Calculated properties

| Compound | Symmetry | Theory | Real part of the relative permittivity at 633 nm | Im(ε) at 633 nm |
|---|---|---|---|---|
| SrMg3Pt | #11 | r2SCAN meta-GGA | -12 | 11 |
| Y6GeSi2Se3 | C2/m | r2SCAN meta-GGA | 4.6 | 10 |
| AuZn6Ga12 | R-3 | r2SCAN meta-GGA | -33 | 34 |
| SrMgAgGe2 | #119 | r2SCAN meta-GGA | 2.3 | 16 |
| Y3Cu4Zn4 | #71 | r2SCAN meta-GGA | -13 | 8.0 |
| MgIn2Ge | P4/mmm | r2SCAN meta-GGA | -29 | 23 |
| Sr2Ag4Al3 | Fmmm | r2SCAN meta-GGA | -6.9 | 15 |
| Ru2MnSi | #123 | r2SCAN meta-GGA | 8.9 | 24 |